First-principles data

r²SCAN run on V2Cu (#11) finished: resistivity times mean free path along worst axis = 26.9 ×10⁻¹⁶ Ω m²
r²SCAN shifted to the HSE06 gap run on FrCaH3 (Pm-3m) finished: refractive index at long wavelengths = 1.82, electronic permittivity = 3.31, refractive index at 589 nm = 1.87, Abbe number = 21, onset of direct absorption at 1 per μm = 3.98 eV, computed onset above band gap = 0.00 eV
r²SCAN with HSE06 band edges run on B-type scandium sesquioxide, Zr substituting for Sc, crystallographic site 4i, (x, y, z) = (0.14, 0, 0.49) (remark: further charges may be stable) finished: zero phonon line (hole capture at charge 0) = 4.56 eV, relaxation energy (hole capture at charge 0) = 0.46 eV, mean phonon energy (hole capture at charge 0) = 72 meV, lower bound on the Huang Rhys factor (hole capture at charge 0) = 6.5, classical barrier to nonradiative capture (hole capture at charge 0) = 9.05 eV, emission peak if radiative (hole capture at charge 0) = 4.10 eV
r²SCAN run on CuCr4RhSe8 (#216) finished: nearest neighbours (Cu–Se) = 2.39 Å, nearest neighbours (Rh–Se) = 2.41 Å, nearest neighbours (Cr–Se) = 2.50 Å
HSEsol run on Li4Mn2Br7Cl (#1), close dopant pair finished: computed widest gap near the Fermi level = 4.376 eV, computed gap between filled and empty levels = 4.376 eV, net spin moment of the cell = 20 μB, largest spin moment on one atom = 4.653 μB
r²SCAN run on La2Pt6Zn (#164) finished: bulk modulus = 150 GPa
r²SCAN run on Ca2Hf3S8 (C2/m) finished: vibrational free energy (50 K) = 37 meV/atom, vibrational free energy (100 K) = 33 meV/atom, vibrational free energy (200 K) = 17 meV/atom, vibrational free energy (298 K) = -10 meV/atom, vibrational free energy (600 K) = -134 meV/atom, vibrational free energy (1000 K) = -358 meV/atom
r²SCAN with HSE06 band edges run on Ba3In2O6 (#139), Cl substituting for O, 4e Wyckoff site, (x, y, z) = (0, 0, 0.3) (remark: further charges may be stable) finished: transition level above valence band (+1/0) = 2.09 eV, transition level below conduction band (+1/0) = 0.01 eV